Calculated properties

DFT (r2SCAN) gives Mn2Pd4SnSb (space group R-3m) a volume of 16 Å³/atom. r²SCAN+U gives CrTiF6 (space group P-1) an elastic constant (C11) of 65.8 GPa, an elastic constant (C12) of -14.4 GPa, an elastic constant (C13) of 28.2 GPa, an elastic constant (C22) of 68.2 GPa, an elastic constant (C23) of 33.8 GPa and an elastic constant (C33) of 111 GPa. DFT (r2SCAN) gives CaRhIn (space group P-62m) a bulk modulus of 81 GPa. hybrid DFT (HSE06) gives Al on Zr's site next to Ta on Zr's site in monoclinic ZrO2 (space group P21/c) a binding energy (positive if they attract) (Fermi level at mid-gap) of 0.38 eV, a binding energy (positive if they attract) (Fermi level at the conduction band's bottom) of 0.15 eV and a binding energy (positive if they attract) (between neutral defects) of 4.04 eV. DFT (r2SCAN) gives Ni2VSn (space group C2/m) a sizes of spin moments (with spin-orbit coupling, V) of 1.59 μB. r²SCAN+rVV10 predicts that lanthanum diselenide (space group P4/nmm) has an elastic constant (C11) of 129 GPa, an elastic constant (C12) of 62.6 GPa, an elastic constant (C13) of 42.0 GPa, an elastic constant (C33) of 132 GPa, an elastic constant (C44) of 36.7 GPa and an elastic constant (C66) of 28.1 GPa. TM gives ZrV3B8 (space group P6/mmm) a density of states within about 0.4 eV of the Fermi level of 0.348 states/eV per atom. r²SCAN+rVV10 gives trigonal platinum disulfide (0001)/rhombohedral indium monoselenide (0001) a work of separation of 0.24 J/m², a shortest distance across of 3.44 Å and an interface dipole of 0.06 eV. r²SCAN+rVV10 with HSE06 band edges gives the hexagonal tantalum disilicide (10-10)/orthorhombic Ba2ZnAs2(010) interface (remark: this method failed a lab check: a barrier's change between two metals on one substrate) an electron barrier of 0.12 eV and a hole barrier of 1.00 eV. r²SCAN+rVV10 predicts that the (100) surface of Ba2YInS5 (space group Cmc21) (terminated by Ba2YInS5 over Ba2YInS5, from the bulk band edges) has a surface electron affinity of 3.1 eV. r²SCAN+rVV10 predicts that Cs2CdHfS4 (space group Fddd) has an energy above hull of 69 meV/atom, a cohesive energy of 4.20 eV/atom, a density of 4.25 g/cm³ and a formation energy with spin-orbit coupling of -1.465 eV/atom. r²SCAN with HSE06 band edges gives the crystalline Ru3Pt/a-ZrO2 interface, with 2 interfacial O atoms per nm² (remark: a learned potential made the glass; doubtful) a hole barrier of 2.808 eV. DFT (r2SCAN) gives Sc4FeCo3 (space group I4/mmm) a magnetisation of 0.096 T and a spin polarisation at Fermi level of -19 %. r²SCAN+U gives BaCu2(PO4)2 (space group P-1) an energy above hull of 1 meV/atom and a density of 4.70 g/cm³. DFT (r2SCAN) predicts that La2RuRhB2N2 (space group P-4m2) has a mean interband ε2 from 800 to 2500 nm of 16. DFT (r2SCAN) predicts that the (001) surface of YPdPt2 (space group P4/mmm) (terminated by a half-occupied layer of Pt over YPd) has a work function of 4.8 eV. mBEEF predicts that Zr3S2SeTe3 (space group R3) (remark: doubtful: the gap is so narrow that the bands may be crossed or inverted) has a calculated smallest direct gap of 0.609 eV. rVV10 gives XeC2O4F2 (space group C2/m) (at 3 GPa) a volume of 14 Å³/atom. DFT (r2SCAN) gives Cu2PdSe3 (space group C2/m) a unscreened plasma energy of free electrons of 2.79 eV, a least unscreened plasma energy over polarisations of 2.21 eV, a lowest plasmon of 17.85 eV, a plasmonic quality −ε1/ε2 at 633 nm of 0.50, a sunlight absorbed by an opaque piece of 45 % and a daylight through a 10 nm film of 47 %. HISS predicts that ordered SrZn0.5Cd1.5SnSi (space group C2) (constrained to the Sr2ZnCd3Ge2Si2 lattice) has a density of states within about 0.2 eV of the Fermi level of 0.144 states/eV per atom. r²SCAN+rVV10 gives α-Ti3AlC2(0001)/orthorhombic germanium selenide (100) (remark: this method failed a lab check: work of separation) a work of separation of 3.10 J/m². r²SCAN+SOC predicts that MnCrO3 (space group P-1) has an orbital moments (spins along [−0.82 1 −0.48], Mn) of -0.020 μB and an orbital moments (spins along [−0.82 1 −0.48], Cr) of -0.024 μB. r²SCAN+rVV10 with HSE06 band edges predicts that a film of monoclinic indium germanate (110) on B3 aluminum antimonide (110) has a valence offset (film less substrate) of -3.29 eV and a conduction offset (film less substrate) of -0.97 eV. DFT (r2SCAN) gives β-K2SO4-type dipotassium selenate a field gradient Vzz (Se) of -0.94 ×10²¹ V/m² and a field gradient's asymmetry (Se) of 0.73. r²SCAN+rVV10 gives a-Al31.6Nb6O62.4 (remark: a learned potential made the glass) a harmonic heat capacity (100 K) of 0.202 J/(g K), a harmonic heat capacity (150 K) of 0.355 J/(g K), a harmonic heat capacity (200 K) of 0.489 J/(g K), a harmonic heat capacity (250 K) of 0.599 J/(g K), a harmonic heat capacity (300 K) of 0.684 J/(g K) and a harmonic heat capacity (400 K) of 0.802 J/(g K). r²SCAN+SOC predicts that SrGaGeH (space group P3m1) (remark: The undoped crystal's own electrons and holes change the coefficient by 10 μV/K or more up to 10¹⁸ per cm³ at 900 K, and the second set's often at heavier doping and lower temperature too. Those values hang on the gap, and on giving electrons and holes the same relaxation time. r2SCAN usually makes a gap too narrow. HSE06 gives these bands a gap of 0.97 eV) has a undoped conductivity over relaxation time (600 K) of 0.0037 ×10¹⁸ per Ω m s and a undoped conductivity over relaxation time (900 K) of 0.094 ×10¹⁸ per Ω m s. r²SCAN shifted to the HSE06 gap gives K4Al2Nb11O20F (space group I4/mmm) a refractive index at long wavelengths of 2.99, an electronic permittivity of 8.96, a refractive index at 589 nm of 2.82, a birefringence at long wavelengths of 0.036, a birefringence at 589 nm of 1.525 and an onset of direct absorption at 1 per μm of 1.20 eV. r²SCAN+rVV10 with HSE06 band edges predicts that Li_Mg in diamminemagnesium chloride (space group C2/m) (in equilibrium with the host's decomposition products) (remark: The perfect crystal gains by a distortion that a defect or a carrier set off in another calculation, so it is probably unstable at 0 K, and these numbers are for the undistorted form) has a formation energy with Fermi level at valence band top (charge +1) of 3.88 eV, a formation energy with Fermi level at valence band top (charge 0) of 3.37 eV and a formation energy with Fermi level at valence band top (charge -1) of 4.46 eV. DFT (r2SCAN) gives the (110) surface of Ti2Co3CuAl2 (space group Pn-3m) a surface energy of 2.3 J/m2. r²SCAN and r²SCAN+rVV10 predicts that SnOF2 (space group Pca21) has a highest polar longitudinal frequency of 709 cm-1. DFT (r2SCAN) predicts that YPt5Al2 (space group I4/mmm) has a mean Bader basin volume (Y) of 12.6 Å³, a mean Bader basin volume (Pt) of 21.0 Å³ and a mean Bader basin volume (Al) of 4.4 Å³. DFT (r2SCAN) predicts that Sc3Sn (space group P63/mmc) has a field gradient Vzz (Sc) of -1.54 ×10²¹ V/m², a field gradient's asymmetry (Sc) of 0.43, a quadrupole coupling size (Sc) of 8.21 MHz, a highest NQR line (Sc) of 1.73 MHz, a field gradient Vzz (Sn) of -0.15 ×10²¹ V/m² and a field gradient's asymmetry (Sn) of 0.00.